{"formula": "Ti₅Mn₄", "sg": "P3̄m1", "xc": "r²SCAN + spin-orbit coupling", "anisotropy constant K [MJ/m³]": 0.12, "magneto-crystalline anisotropy energy E_MCA [meV per magnetic atom]": 0.025, "anisotropy field Ba [T]": 1.0, "magnetic hardness parameter √(K/(μ₀M_s²))": 1.33, "upper limit of the energy product [kJ/m³]": 17, "spin magnetization [T]": 0.29}
{"formula": "La₃Fe₁₃B₂", "sg": "P6/mmm", "xc": "r²SCAN + spin-orbit coupling", "anisotropy constant K [MJ/m³]": -1.74, "magneto-crystalline anisotropy energy E_MCA [meV per magnetic atom]": -0.22, "spin magnetization [T]": 1.30}